{"compound": "KAlTe2", "space_group": "#15", "method": "r2SCAN+D3(BJ)", "volume of the unit cell [Å³]": 570.7, "number of formula units Z": 4}
{"compound": "Pb2Cd2S3Te", "space_group": "#6", "method": "SevenNet-0 (machine-learned potential)", "unit-cell volume [Å³]": 253.0, "number of formula units Z": 1}
{"compound": "Th5In3", "space_group": "#193", "method": "r2SCAN", "cell volume (16 atoms) [Å³]": 499.0, "volume per atom [Å³]": 31.19}
{"compound": "V3PtGeSi3", "space_group": "#99", "method": "HSE06", "unit-cell volume [Å³]": 106.5, "number of formula units Z": 1}
{"compound": "WSeS", "space_group": "#164", "method": "r2SCAN+D4", "volume of the unit cell [Å³]": 116.9, "number of formula units Z": 2}
{"compound": "PbGe2Se3", "space_group": "#164", "method": "r2SCAN", "cell volume (Z = 1) [Å³]": 147.0}
{"compound": "TiIrSi2", "space_group": "P21/m", "method": "PBEsol", "volume of the unit cell (Z = 2) [Å³]": 111.6}
{"compound": "Ag5PdAl9", "space_group": "R3", "method": "PBEsol", "cell volume (hexagonal axes, 45 atoms) [Å³]": 769.9, "volume per atom [Å³]": 17.11}
{"compound": "WC-type NbN", "method": "PBE", "conventional cell volume (2 atoms) [Å³]": 21.85}
{"compound": "Nb3TiO8", "space_group": "#47", "method": "PBEsol", "conventional cell volume (Z = 1) [Å³]": 136.4, "volume per atom [Å³]": 11.37}
{"compound": "WCr4", "space_group": "I4/m", "method": "r2SCAN", "conventional cell volume (10 atoms) [Å³]": 133.4, "volume per atom [Å³]": 13.34}
{"compound": "CsBe2H5", "space_group": "C2", "method": "r2SCAN", "unit cell volume [Å³]": 212.6, "number of atoms in the cell": 16}
{"compound": "Rb2CuAuCl2Br4", "space_group": "I4/mmm", "method": "SevenNet-l3i5 (machine-learned potential)", "unit-cell volume [Å³]": 634.7, "number of atoms in the cell": 20}
{"compound": "K2HgCrF6", "space_group": "#225", "method": "r2SCAN+U", "volume of the unit cell [Å³]": 676.4, "number of atoms in the cell": 40, "volume per atom [Å³]": 16.91}
{"compound": "La3Si2O7Cl3", "space_group": "#4", "method": "r2SCAN", "unit cell volume (Z = 2) [Å³]": 491.4}
{"compound": "Ag2GaBSe4", "space_group": "Pc", "method": "r2SCAN+rVV10", "unit cell volume [Å³]": 347.5, "number of atoms in the cell": 16}
{"compound": "CoAl4", "space_group": "#87", "method": "PET-OMat-S (machine-learned potential)", "cell volume [Å³]": 141.8, "number of formula units Z": 2}
{"compound": "Cd2BiPO6", "space_group": "#36", "method": "SevenNet-0+D3(BJ) (machine-learned potential)", "cell volume V (Z = 4) [Å³]": 544.4}
{"compound": "GeAs2S2Te2", "space_group": "#119", "method": "PET-OMat-S (machine-learned potential)", "cell volume [Å³]": 335.4, "number of formula units Z": 2, "volume per atom [Å³]": 23.96}
{"compound": "InGaAlSb3", "space_group": "#156", "method": "PET-OMat-S (machine-learned potential)", "conventional cell volume [Å³]": 193.5, "number of formula units Z": 1, "volume per atom [Å³]": 32.25}
{"compound": "TiAl3-type TaGa3", "method": "r2SCAN", "unit-cell volume [Å³]": 124.4, "number of formula units Z": 2}
{"compound": "CoSi2", "space_group": "#191", "method": "PBEsol", "cell volume [Å³]": 36.38, "number of formula units Z": 1}
{"compound": "K2Fe21C6", "space_group": "Fm-3m", "method": "PBE", "cell volume V (Z = 4) [Å³]": 1239}
{"compound": "Rh2O3(II)-type Al2O3", "method": "r2SCAN", "volume of the unit cell (20 atoms) [Å³]": 166.0, "volume per atom [Å³]": 8.298}